Computed values

We ran DFT (r2SCAN) on scandium hafnium rhodium silicide (Sc2HfRh5Si2) (space group P4/mbm) and found that its total DOS at the Fermi energy calculated with SOC is 0.35 per eV per atom and its spin-orbit-corrected cohesive energy E_coh is 6.03 eV atom⁻¹.
We ran DFT (r2SCAN) on ordered W0.25Mo0.75B (space group Amm2) and found that its total DOS at the Fermi energy calculated with SOC is 0.42 per eV per atom.
We ran r²SCAN+rVV10 on CsRb2PuI8 (space group P2/m) and found that its total DOS at the Fermi energy calculated with SOC is 0.35 per eV per atom.
When Ni2Pt (space group Fmm2) is calculated with DFT (r2SCAN), the total DOS at the Fermi energy calculated with SOC is 1.11 per eV per atom and the spin-orbit-corrected cohesive energy E_coh is 4.83 eV atom⁻¹.
We ran r²SCAN+rVV10 on potassium hafnium tin telluride (K2HfSnTe4) (space group P2/m) and found that its total DOS at the Fermi energy calculated with SOC is 0.017 per eV per atom.
When Mg2Cu3Au4 (space group C2/m) is calculated with DFT (r2SCAN), the total DOS at the Fermi energy calculated with SOC is 0.25 per eV per atom.
When Au2InGaTe4 (space group I-42m) is calculated with r²SCAN+rVV10, the total DOS at the Fermi energy calculated with SOC is 0.03 per eV per atom.
We ran DFT (r2SCAN) on the Ba-Pt-Zn compound BaPt4Zn6 (space group P-6m2) and found that its total DOS at the Fermi energy calculated with SOC is 0.36 per eV per atom.
We ran DFT (r2SCAN) on TaRhIrCu (space group F-43m) and found that its total DOS at the Fermi energy calculated with SOC is 0.17 per eV per atom and its spin-orbit-corrected cohesive energy E_coh is 6.25 eV atom⁻¹.
We ran DFT (r2SCAN) on the Yb-Cu-Ag compound YbCu4Ag (space group F-43m) and found that its total DOS at the Fermi energy calculated with SOC is 1.09 per eV per atom.
When barium gold antimonide (Ba2Au5Sb3) (space group Ibam) is calculated with r²SCAN+rVV10, the total DOS at the Fermi energy calculated with SOC is 0.33 per eV per atom.
We ran DFT (r2SCAN) on HfNiAl4 (space group Cmcm) and found that its total DOS at the Fermi energy calculated with SOC is 0.29 per eV per atom and its spin-orbit-corrected cohesive energy E_coh is 4.61 eV atom⁻¹.
When the Ba-Ir-Pd compound Ba12IrPd6 (space group R-3) is calculated with DFT (r2SCAN), the total DOS at the Fermi energy calculated with SOC is 0.71 per eV per atom.
We ran DFT (r2SCAN) on lanthanum magnesium iridium oxide (LaMgIrO6) (space group P312) and found that its total DOS at the Fermi energy calculated with SOC is 0.44 per eV per atom and its spin-orbit-corrected cohesive energy E_coh is 5.23 eV atom⁻¹.
We ran DFT (r2SCAN) on lanthanum platinum boride (LaPt6B2) (space group P6/mmm) and found that its total DOS at the Fermi energy calculated with SOC is 0.32 per eV per atom and its spin-orbit-corrected cohesive energy E_coh is 5.96 eV atom⁻¹.
When the Mg-Rh-Pt compound Mg2RhPt (space group P4/mmm) is calculated with DFT (r2SCAN), the total DOS at the Fermi energy calculated with SOC is 0.32 per eV per atom and the spin-orbit-corrected cohesive energy E_coh is 4.14 eV atom⁻¹.
When the Mg-Hf-Ni compound MgHf2Ni2 (space group P4/mbm) is calculated with DFT (r2SCAN), the total DOS at the Fermi energy calculated with SOC is 0.65 per eV per atom and the spin-orbit-corrected cohesive energy E_coh is 4.96 eV atom⁻¹.
When the Ba-Eu-Au compound BaEuAu2 (space group Pmn21) is calculated with DFT (r2SCAN), the total DOS at the Fermi energy calculated with SOC is 0.81 per eV per atom.
When the Mg-Pd-Pt-In compound MgPdPtIn (space group F-43m) is calculated with DFT (r2SCAN), the total DOS at the Fermi energy calculated with SOC is 0.36 per eV per atom.
We ran DFT (r2SCAN) on the Mg-Pt-Sn compound MgPt9Sn2 (space group P4/mmm) and found that its total DOS at the Fermi energy calculated with SOC is 0.49 per eV per atom.
We ran DFT (r2SCAN) on Sc4CBi2N (space group P-3m1) and found that its total DOS at the Fermi energy calculated with SOC is 0.47 per eV per atom.
We ran DFT (r2SCAN) on the Fe-Ir compound FeIr2 (space group C2/m) and found that its total DOS at the Fermi energy calculated with SOC is 0.73 per eV per atom and its spin-orbit-corrected cohesive energy E_coh is 5.89 eV atom⁻¹.
We ran DFT (r2SCAN) on strontium gold germanide (Sr2Au2Ge3) (space group Cmcm) and found that its total DOS at the Fermi energy calculated with SOC is 0.28 per eV per atom.
When ScTaPt6 (space group P4/mmm) is calculated with DFT (r2SCAN), the total DOS at the Fermi energy calculated with SOC is 0.09 per eV per atom and the spin-orbit-corrected cohesive energy E_coh is 6.23 eV atom⁻¹.